DFT-r2SCAN run on Cu7Pd6 (space group I4/mmm) finished: modulus of rigidity (G) = 51 GPa, modulus of elasticity in tension = 139 GPa
DFT-r2SCAN run on Ir5Sc2GeB2 (space group P4/mbm) finished: modulus of rigidity (G) = 124 GPa, modulus of elasticity in tension = 320 GPa, Poisson's ratio ν = 0.29, theoretical density = 14.2 g/cm^3, hydrostatic bulk modulus = 253 GPa, elastic anisotropy (universal index) = 0.06
r²SCAN+rVV10 run on SnBr4·5H2O (space group C2/c) finished: modulus of rigidity (G) = 8.1 GPa, modulus of elasticity in tension = 21.2 GPa, Poisson's ratio ν = 0.30, theoretical density = 3.28 g/cm^3, hydrostatic bulk modulus = 17.6 GPa, elastic anisotropy (universal index) = 1.1
DFT-r2SCAN run on WMnN2 (space group Pbcm) finished: modulus of rigidity (G) = 130 GPa, modulus of elasticity in tension = 337 GPa